Calculated properties

Mg-Cr-Au compound Mg2CrAu in C2/m | r²SCAN | maximum local magnetic moment 3.76 Bohr magnetons | spontaneous magnetization 0.00 T | magnitude of the spin polarisation P at the Fermi energy 0.00 % | FM stabilisation energy against the most favourable competing order -154 meV per magnetic atom
calcium iron indium oxide CaFeIn3O4 in C2/m | r²SCAN (remark: the magnetic order is undecided) | maximum local magnetic moment 3.35 Bohr magnetons | spontaneous magnetization 0.26 T | magnitude of the spin polarisation P at the Fermi energy 36 % | FM stabilisation energy against the most favourable competing order 0.0 meV per magnetic atom
copper iron gallium telluride CuFe2GaTe4 in I-42m | HSE | maximum local magnetic moment 3.52 Bohr magnetons | spontaneous magnetization 0.00 T | FM stabilisation energy against the most favourable competing order -75 meV per magnetic atom
Hf2NbMn3 in Amm2 | r²SCAN (remark: the magnetic order is undecided) | maximum local magnetic moment 3.26 Bohr magnetons | spontaneous magnetization 0.00 T | magnitude of the spin polarisation P at the Fermi energy 0.00 %
LaMnHfO5 in Pbam | r²SCAN+U | maximum local magnetic moment 3.35 Bohr magnetons | spontaneous magnetization 0.00 T | FM stabilisation energy against the most favourable competing order -19 meV per magnetic atom
ZnMnSi2O6 in C2/c | r²SCAN+U | maximum local magnetic moment 4.23 Bohr magnetons | spontaneous magnetization 0.00 T | FM stabilisation energy against the most favourable competing order -1 meV per magnetic atom
Co8OsO4(SO4)7 in Cmm2 | r²SCAN+U (remark: the magnetic order is undecided) | maximum local magnetic moment 2.62 Bohr magnetons | spontaneous magnetization 0.21 T | FM stabilisation energy against the most favourable competing order -3.3 meV per magnetic atom
nickel tantalum oxide Ni4Ta2O9 in P-3c1 | r²SCAN | maximum local magnetic moment 1.64 Bohr magnetons | spontaneous magnetization 0.00 T | FM stabilisation energy against the most favourable competing order -13 meV per magnetic atom
KYMnWO6 in P2_1 | r²SCAN+U | maximum local magnetic moment 4.14 Bohr magnetons | spontaneous magnetization 0.00 T | FM stabilisation energy against the most favourable competing order -4 meV per magnetic atom
Sc2Mg2Co in I4/mmm | r²SCAN | maximum local magnetic moment 1.50 Bohr magnetons | spontaneous magnetization 0.00 T | magnitude of the spin polarisation P at the Fermi energy 0.00 % | FM stabilisation energy against the most favourable competing order -7 meV per magnetic atom
Sc-Ga compound Sc3Ga4 in Immm | r²SCAN (remark: the magnetic order is undecided) | maximum local magnetic moment 0.22 Bohr magnetons | spontaneous magnetization 0.00 T | magnitude of the spin polarisation P at the Fermi energy 0.00 % | FM stabilisation energy against the most favourable competing order -1 meV per magnetic atom
VS2Br2 in P-1 | r²SCAN+rVV10 | maximum local magnetic moment 1.07 Bohr magnetons | spontaneous magnetization 0.00 T | FM stabilisation energy against the most favourable competing order -63 meV per magnetic atom
CaFeP2O7 in P-1 | r²SCAN+U | maximum local magnetic moment 3.50 Bohr magnetons | spontaneous magnetization 0.00 T | FM stabilisation energy against the most favourable competing order -2 meV per magnetic atom
hafnium oxide Hf3O4 in P2/m | r²SCAN (remark: the magnetic order is undecided) | maximum local magnetic moment 0.18 Bohr magnetons | spontaneous magnetization 0.03 T | magnitude of the spin polarisation P at the Fermi energy 19 %
barium titanium oxide Ba3Ti3O8 in C2/m | HSE | maximum local magnetic moment 0.65 Bohr magnetons | spontaneous magnetization 0.00 T | FM stabilisation energy against the most favourable competing order -33 meV per magnetic atom
copper manganese selenide Cu2Mn3Se4 in P-43m | r²SCAN | maximum local magnetic moment 4.21 Bohr magnetons | spontaneous magnetization 0.00 T | FM stabilisation energy against the most favourable competing order -125 meV per magnetic atom